| formula | space group | theory | result |
|---|---|---|---|
| PbSi3C2Ge2 | Fmm2 | PBEsol | volume of the unit cell 545.4 Å³; number of formula units Z 4 |
| polar orthorhombic zirconium dioxide | - | PBEsol | unit cell volume (12 atoms) 134.6 Å³; volume per atom 11.22 Å³ |
| Ti2Nb2Co3Ru | Fmmm | PBEsol | unit cell volume (Z = 4) 442.5 Å³ |
| rock-salt SnTe | Fm-3m | MACE-MPA-0 (machine-learned potential) | unit cell volume 261.8 Å³; number of atoms in the cell 8 |